{"compound": "amorphous Ta0.64Mg0.36O1.96", "method": "r2SCAN+rVV10", "remark": "a learned potential made the glass", "mean Born effective charge (BEC) on magnesium atoms [e]": 2.30, "mean Born effective charge (BEC) on oxygen atoms [e]": -2.29, "mean Born effective charge (BEC) on tantalum atoms [e]": 5.75}
{"compound": "amorphous La0.49Al0.23Zr0.16Sc0.12O1.58", "method": "r2SCAN+rVV10", "remark": "a learned potential made the glass", "mean Born effective charge (BEC) on aluminum atoms [e]": 2.76, "mean Born effective charge (BEC) on lanthanum atoms [e]": 4.10, "mean Born effective charge (BEC) on oxygen atoms [e]": -2.44, "mean Born effective charge (BEC) on scandium atoms [e]": 3.62, "mean Born effective charge (BEC) on zirconium atoms [e]": 4.83}
{"compound": "amorphous HfAlOxNy (Hf:Al = 88:12, O:N = 50:50)", "method": "r2SCAN+rVV10", "remark": "a learned potential made the glass", "mean Born effective charge (BEC) on aluminum atoms [e]": 3.05, "mean Born effective charge (BEC) on hafnium atoms [e]": 4.82, "mean Born effective charge (BEC) on nitrogen atoms [e]": -3.28, "mean Born effective charge (BEC) on oxygen atoms [e]": -2.66}
{"compound": "amorphous AlSiOxNy (Al:Si = 56:44, O:N = 71:29)", "method": "r2SCAN+rVV10", "remark": "a learned potential made the glass", "mean Born effective charge (BEC) on aluminum atoms [e]": 2.77, "mean Born effective charge (BEC) on nitrogen atoms [e]": -2.17, "mean Born effective charge (BEC) on oxygen atoms [e]": -1.87, "mean Born effective charge (BEC) on silicon atoms [e]": 3.16}
{"compound": "amorphous HfSiOxNy (Hf:Si = 65:35, O:N = 50:50)", "method": "r2SCAN+rVV10", "remark": "a learned potential made the glass", "mean Born effective charge (BEC) on hafnium atoms [e]": 4.74, "mean Born effective charge (BEC) on nitrogen atoms [e]": -2.93, "mean Born effective charge (BEC) on oxygen atoms [e]": -2.42, "mean Born effective charge (BEC) on silicon atoms [e]": 3.42}
{"compound": "amorphous Al74Hf26 oxide", "method": "r2SCAN+rVV10", "remark": "a learned potential made the glass", "mean Born effective charge (BEC) on aluminum atoms [e]": 2.87, "mean Born effective charge (BEC) on hafnium atoms [e]": 4.59, "mean Born effective charge (BEC) on oxygen atoms [e]": -2.04}
{"compound": "amorphous BSiOxNy (B:Si = 51:49, O:N = 70:30)", "method": "r2SCAN+rVV10", "remark": "a learned potential made the glass", "mean Born effective charge (BEC) on boron atoms [e]": 2.11, "mean Born effective charge (BEC) on nitrogen atoms [e]": -1.95, "mean Born effective charge (BEC) on oxygen atoms [e]": -1.67, "mean Born effective charge (BEC) on silicon atoms [e]": 3.21}
{"compound": "amorphous Si-N-H-C (33 at.% N, 21 at.% H and 11 at.% C, balance Si, mass density 2.658 g cm⁻³)", "method": "r2SCAN+rVV10", "remark": "a learned potential made the glass", "mean Born effective charge (BEC) on carbon atoms [e]": -1.84, "mean Born effective charge (BEC) on hydrogen atoms [e]": -0.02, "mean Born effective charge (BEC) on nitrogen atoms [e]": -2.51, "mean Born effective charge (BEC) on silicon atoms [e]": 2.96}
{"compound": "amorphous Ti0.57Zr0.23Pb0.2O1.8", "method": "r2SCAN+rVV10", "remark": "a learned potential made the glass", "mean Born effective charge (BEC) on oxygen atoms [e]": -2.63, "mean Born effective charge (BEC) on lead atoms [e]": 3.33, "mean Born effective charge (BEC) on titanium atoms [e]": 4.98, "mean Born effective charge (BEC) on zirconium atoms [e]": 5.46}
{"compound": "amorphous Ge23Se42Te35", "method": "r2SCAN+rVV10", "remark": "a learned potential made the glass", "mean Born effective charge (BEC) on germanium atoms [e]": 2.42, "mean Born effective charge (BEC) on selenium atoms [e]": -1.37, "mean Born effective charge (BEC) on tellurium atoms [e]": 0.05}
{"compound": "amorphous Hf45Mg39Zr16 oxynitride with 7% N", "method": "r2SCAN+rVV10", "remark": "a learned potential made the glass", "mean Born effective charge (BEC) on hafnium atoms [e]": 4.75, "mean Born effective charge (BEC) on magnesium atoms [e]": 2.13, "mean Born effective charge (BEC) on nitrogen atoms [e]": -2.96, "mean Born effective charge (BEC) on oxygen atoms [e]": -2.36, "mean Born effective charge (BEC) on zirconium atoms [e]": 4.84}
{"compound": "amorphous Ta0.77Y0.23O2.27", "method": "r2SCAN+rVV10", "remark": "a learned potential made the glass", "mean Born effective charge (BEC) on oxygen atoms [e]": -2.43, "mean Born effective charge (BEC) on tantalum atoms [e]": 5.95, "mean Born effective charge (BEC) on yttrium atoms [e]": 4.16}